formula & space group & functional & formation energy [eV/atom] \\
\hline
C$_{2}$H$_{10}$N$_{2}$O$_{12}$S$_{4}$Zn$_{3}$ & #15 & r2SCAN+rVV10 & -0.98 \\
Rb$_{3}$BaMn$_{2}$F$_{9}$ & #164 & r2SCAN+U & -3.20 \\